{"compound": "TaNbGe₄", "space_group": "C2/m", "method": "DFT-r2SCAN", "volume [Å³/atom]": 16.2}
{"compound": "RbTiVBr₆", "space_group": "C2/c", "method": "r2SCAN+U+rVV10", "volume [Å³/atom]": 33.2}
{"compound": "FeVTe₂", "space_group": "P2₁/c", "method": "r2SCAN+rVV10", "volume [Å³/atom]": 23.8}
{"compound": "Zn₅Al₄", "space_group": "I4/mmm", "method": "DFT-r2SCAN", "volume [Å³/atom]": 15.2}